formula, space group, theory, remark, result
rock salt CdO, -, DFT (PBEsol), -, conventional cell volume 103.2 Å³; number of formula units Z 4; volume per atom 12.90 Å³
In2Ga3B3N8, Pm, PET-OMAD-S (machine-learned potential), -, unit-cell volume (16 atoms) 161.0 Å³
ZrPtAl, P-62m, WC, doubtful: it relaxed to a cell whose proportions differ from the given one's by over 8%, volume of the conventional unit cell (Z = 3) 158.4 Å³
Na2LuCoF7, Imma, PBE+U, -, cell volume V 637.1 Å³; number of atoms in the cell 44; volume per atom 14.48 Å³
Sr2TiGeO6, Fm-3m, r2SCAN meta-GGA, -, unit cell volume (40 atoms) 457.6 Å³; volume per atom 11.44 Å³
CsInSn2Te6, P1, DFT (PBEsol), -, unit-cell volume 381.7 Å³; number of formula units Z 1
TaAs, I4_1md, r2SCAN meta-GGA, -, volume of the unit cell (8 atoms) 138.7 Å³
Ag5Au4Al2, P2/m, r2SCAN meta-GGA, -, cell volume (Z = 1) 190.5 Å³
BaSr5Si2O10, Fmm2, r2SCAN meta-GGA, -, cell volume V 1061 Å³; number of atoms in the cell 72
LiZnN, P4/nmm, DFT-LDA, -, cell volume 58.51 Å³; number of atoms in the cell 6
PbTiO2S, P4/mmm, RPBE, -, unit cell volume (Z = 1) 81.03 Å³; volume per atom 16.21 Å³
TiNiGa, I4mm, r2SCAN meta-GGA, -, unit-cell volume (Z = 2) 81.25 Å³
Ca6As2PCl3, C2/m, r²SCAN+rVV10, -, volume of the unit cell 618.5 Å³; number of atoms in the cell 24
InAlPAs, P3m1, PBEsol+D3(BJ), -, unit-cell volume 93.42 Å³; number of formula units Z 1; volume per atom 23.36 Å³
Ag5Zn3, P4/mmm, r2SCAN meta-GGA, -, cell volume V 128.8 Å³; number of formula units Z 1
Hf3Re2N, P4_132, r2SCAN meta-GGA, -, unit cell volume 382.3 Å³; number of formula units Z 4
LiClO4, Pnma, BLYP, -, unit-cell volume 317.0 Å³; number of formula units Z 4
ScCoC2, Amm2, r²SCAN+rVV10, -, conventional cell volume (8 atoms) 82.70 Å³
Th2PtP2, P63/mmc, r2SCAN meta-GGA, -, unit cell volume (Z = 2) 222.2 Å³; volume per atom 22.22 Å³
Ba31O30(OH)Cl, I4mm, r2SCAN meta-GGA, -, cell volume V (128 atoms) 2755 Å³
Al6Ga2PAs7, Cm, GFN1-xTB (tight binding), -, cell volume V 707.4 Å³; number of formula units Z 2
NbPd6Au, P4/mmm, r2SCAN meta-GGA, -, unit-cell volume (Z = 1) 123.4 Å³; volume per atom 15.43 Å³
PbSnSe3, P2_1/m, r²SCAN+rVV10, -, volume of the unit cell 293.4 Å³; number of atoms in the cell 10
Sr, Fm-3m, revTPSS, -, unit cell volume 216.8 Å³; number of atoms in the cell 4